| crystal | symmetry | method | electronic DOS at the Fermi energy [per eV per atom] |
|---|---|---|---|
| Ni<sub>5</sub>YSi<sub>2</sub> | Immm | r2SCAN | 0.48 |
| Au<sub>3</sub>Cr | I4/mmm | r2SCAN | 0.19 |
| GaZrHf | Fmmm | r2SCAN | 0.82 |
| YFe2As2 | I4/mmm | r2SCAN | 0.30 |
| Ga<sub>2</sub>PdRhSc<sub>4</sub> | R-3m | r2SCAN | 0.54 |
| CaSrB<sub>12</sub> | Fm-3m | r2SCAN | 0.012 |
| Ga<sub>3</sub>ZnPd<sub>4</sub>Ba<sub>2</sub> | P-4m2 | r2SCAN | 0.50 |
| NbRhP | Pnma | r2SCAN | 0.59 |
| NiCoLa<sub>2</sub> | R3m | r2SCAN+rVV10 | 0.91 |
| CdNi<sub>4</sub>Ho | F-43m | r2SCAN | 0.52 |
| alpha-Pt<sub>2</sub>Si | - | r2SCAN | 0.23 |
| AuPd<sub>4</sub>Mn<sub>5</sub> | P4/mmm | r2SCAN | 0.19 |
| GaPd<sub>3</sub>La<sub>4</sub> | Pmm2 | r2SCAN | 0.73 |
| K4Y3ThS8 | R-3m | r2SCAN+rVV10 | 0.30 |
| ZnAgCaGe<sub>2</sub> | I-4m2 | r2SCAN | 0.19 |
| Ni<sub>12</sub>La<sub>2</sub>Si<sub>7</sub> | P-6 | r2SCAN | 0.42 |